First-principles data

## InMgSiN3 (P21, no. 4)
r2SCAN meta-GGA results
conventional cell volume (Z = 2): 144.7 Å³
volume per atom: 12.06 Å³

## ordered Sc0.5Ga0.5N (P3m1, no. 156)
PET-OMAD-S (machine-learned potential) results
conventional cell volume (4 atoms): 51.07 Å³

## MoCr4N3 (P63/mmc, no. 194)
mBEEF results
conventional cell volume: 168.4 Å³
number of formula units Z: 2
volume per atom: 10.53 Å³

## MoSSe (P21/m)
r2SCAN+rVV10 results
conventional cell volume (6 atoms): 118.3 Å³

## Pt6SnPb5 (R32)
r2SCAN+SOC results
conventional cell volume (hexagonal axes, 36 atoms): 785.2 Å³
volume per atom: 21.81 Å³

## SbAsSe3 (P21/c, no. 14)
r2SCAN+rVV10 results
conventional cell volume (20 atoms): 552.2 Å³

## TaLi3Se4 (C2/c, no. 15)
r2SCAN+rVV10 results
conventional cell volume: 1254 Å³
number of formula units Z: 8

## Sr3Ca2V3O13 (P-1)
r2SCAN+U results
conventional cell volume (Z = 2): 608.2 Å³
volume per atom: 14.48 Å³

## Mn5NbTi4 (P4/mmm, no. 123)
r2SCAN meta-GGA results
conventional cell volume: 139.4 Å³
number of formula units Z: 1

## ordered In0.5Al0.5N (P3m1, no. 156)
revTPSS results
conventional cell volume (4 atoms): 52.27 Å³

## TaZrInN4 (Imma, no. 74)
r2SCAN meta-GGA results
conventional cell volume: 369.9 Å³
number of formula units Z: 4

## Sc3C2 (P-3m1, no. 164)
TM results
conventional cell volume: 81.42 Å³
number of formula units Z: 1

## Pt3OsY2Si4 (P-4m2, no. 115)
DFT (PBEsol) results
conventional cell volume: 166.6 Å³
number of formula units Z: 1

## Rb4IBr3F4 (Amm2, no. 38)
HSE06 hybrid DFT results
conventional cell volume (24 atoms): 685.4 Å³

## lithium iridate (Li2IrO3) (C2/m, no. 12)
r2SCAN meta-GGA results
conventional cell volume: 644.4 Å³
number of atoms in the cell: 72

## ZnCaPH (R-3m, no. 166)
PET-MAD-S 1.6 (machine-learned potential) results
conventional cell volume (hexagonal axes): 397.7 Å³
number of formula units Z: 6
volume per atom: 16.57 Å³

## NbTi2C2N (P63/mmc, no. 194)
DFT (PBEsol) results
conventional cell volume (12 atoms): 120.8 Å³

## AgBaSi (P63/mmc, no. 194)
DFT (PBEsol) results
conventional cell volume (6 atoms): 161.2 Å³
volume per atom: 26.87 Å³

## Co3Al4 (R-3m)
r2SCAN meta-GGA results
conventional cell volume (hexagonal axes, Z = 3): 266.7 Å³

## Sr5Ga6O14 (P21/c)
r2SCAN+rVV10 results
conventional cell volume: 718.0 Å³
number of atoms in the cell: 50
volume per atom: 14.36 Å³

## YbBe2N2 (Fddd)
DFT (PBE) results
conventional cell volume (Z = 8): 367.2 Å³

## PtS (P42/mmc)
DFT (PBEsol) results
conventional cell volume: 73.23 Å³
number of formula units Z: 2

## Al5Rh6Mn (Cmmm, no. 65)
r2SCAN meta-GGA results
conventional cell volume (Z = 2): 320.0 Å³
volume per atom: 13.34 Å³

## TiTa2ZrSi4 (Pmmm, no. 47)
DFT (PBEsol) results
conventional cell volume (8 atoms): 124.8 Å³
volume per atom: 15.60 Å³